Calculated properties

- orthorhombic BaTm2O4 in Pnma, neutral O vacancy defect (Vac_{O}), O-rich chemical potential, lattice site 4c, frac. coords. [0.29, 0.25, 0.85]: DFT (r2SCAN) ΔE_f 7.19 eV
- ScNiB4 in I4/mmm, interstitial H: DFT (r2SCAN) E_bind (single H interstitial) 0.03 eV, relaxation volume of one H interstitial 2.5 Å3, change in total magnetization of the cell upon insertion of one H atom 0.00 μB
- trigonal Al6P2AsSb3 in P3m1: DFT (r2SCAN) lattice parameter a 4.129 angstrom, c lattice constant 20.48 angstrom, density ρ 3.647 g/cm³, mean NN distance 2.488 angstrom, minimum first-shell coordination distance d_min of As 2.471 angstrom, distance from arsenic to the furthest atom in its first coordination sphere 2.505 angstrom
- orthorhombic Ni2CuGa in Pmmn: DFT (r2SCAN) n(Ga 4p) per atom summed over filled states 2.7, gallium 4p band centre (filled states only, Fermi level at zero) -4.17 eV
- tetragonal DyAgSb2 in P4/nmm: DFT (r2SCAN) (remark: metallic, and in good metals electrons carry most of the heat) B/G 2.17, v_l 3.64 km s⁻¹, shear wave velocity 1.94 km s⁻¹, average acoustic velocity 2.17 km s⁻¹, Debye temp. 223 K, minimum phonon thermal conductivity 0.50 W/(m K)
- orthorhombic Rh3PdGe2 in Pmc21: DFT (r2SCAN) mean atoms-in-molecules (AIM) basin volume for Rh 15.3 Å3, mean atoms-in-molecules (AIM) basin volume for Pd 15.3 Å3, mean atoms-in-molecules (AIM) basin volume for Ge 12.0 Å3
- orthorhombic MoNi2 in Cmcm: MACE-MPA-0 (machine-learned potential) lowest Γ-point phonon frequency excluding acoustic modes (imaginary reported as negative) 99.61 1/cm
- MgTe in R-3m, sheet, 2 layers: PET-MAD-S 1.6+D3(BJ) (machine-learned potential) energy of cleavage 0.21 J/m2
- Ba2AlTaO6 in P4/mmm: TASK (remark: doubtful) harmonic average of the effective mass of holes over crystal directions 1.477 m₀
- orthorhombic MgAu3Zn4 in Immm: DFT (r2SCAN) Im ε_inter at ħω = 3 eV 8.7, Im ε_inter at ħω = 5 eV 3.3
- orthorhombic LiScTeS4 in Imma: DFT (r2SCAN) V_zz(Li) 0.047 ×10²¹ V/m², Li quadrupolar asymmetry parameter η_Q 0.87, absolute value of eQV_zz/h at the lithium nucleus 0.045 MHz, highest NQR transition frequency for Li 0.025 MHz, V_zz(Sc) 1.04 ×10²¹ V/m², Sc quadrupolar asymmetry parameter η_Q 0.24
- Li2CN2(101) [I4/mmm]/SnO(001) [P4/nmm] interface: r2SCAN+rVV10 work of separation per unit area 0.21 J/m2, shortest interfacial contact distance 3.22 angstrom, dipole-induced potential shift at the interface -0.11 eV
- Cs4PaO5 in I4: r2SCAN+rVV10 O spin moment magnitude (with SOC) 0.16 μB, total spin magnetic moment with spin-orbit coupling 1.00 μB per formula unit
- trigonal LaZn2Sb2 in P-3m1: r2SCAN+rVV10 average interband ε₂ between 800 and 2500 nm 15
- K3Al2As3 in P21/m: hybrid DFT (HSE06) electronic part of the relative permittivity (ε_el) 5.96, index of refraction (n) 2.44, birefringence magnitude 0.368, reflectance R (hν < E_g) 0.175, electronic part of the polarisability (α_el) 32.4 Å³ per formula unit
- Ca2RhPdZn in Cm: HSEsol density of electronic states g(E) within roughly 0.4 eV on either side of the Fermi level 0.303 states/eV per atom